First-principles data

C10 F6 N2 Se1 in P21 by r²SCAN+rVV10 → shear elastic modulus 7 GPa, elastic modulus 19 GPa
Hf7 O56 P16 Rh1 in P1 by r²SCAN0 → calculated electronic band gap 3.00 eV
As1 Si1 Te2 Zr2 in P-4m2, +1.5% (001) biaxial strain by r²SCAN+rVV10 → calculated electronic band gap 0.00 eV
Co2 O7 V2 in C2/c, temperature: 300 by Boltzmann equation in PET-OMat, on a structure that the potential relaxed and DFT didn't → wave-like tunneling fraction of κ_L at room temperature from the Boltzmann transport equation with a machine learning potential 16.16 %, fraction of the scattering of heat-carrying phonons arising from four-phonon (4ph) processes at room temperature in a Boltzmann transport calculation with a machine learning interatomic potential (MLIP) 19.9 %, Λ_50 at room temperature (phonon BTE, MLIP) 23.4 nm, MLIP lattice thermal conductivity in the a direction at room temperature from the phonon BTE 3.16 W/(m·K), κ_ph,b (300 K, MLIP + BTE) 2.39 W/(m·K), κ_ph ∥ c (300 K, BTE, ML potential) 2.69 W/(m·K)
anti-Ruddlesden–Popper Ca4As2O in I4/mmm, holes by HSE06 with spin–orbit coupling → peak τ-scaled power factor σS²/τ at room temperature 5.4 ×10¹⁰ W/(m K² s), peak τ-scaled power factor σS²/τ at 600 K 17 ×10¹⁰ W/(m K² s), peak τ-scaled power factor σS²/τ at 900 K 33 ×10¹⁰ W/(m K² s)
Au2 Rh1 Sr8 in C2/m by DFT (r2SCAN) → compression modulus 22 GPa
As1 B2 P1 in P-4m2 by DFT (r2SCAN) → shortest B–P distance 1.98 angstrom, shortest B–As distance 2.05 angstrom
Ba5 Co4 O21 Y8 in I4/m by hybrid DFT (HSE06) → highest Co on-site moment magnitude within atom-centered spheres 2.52 μ_B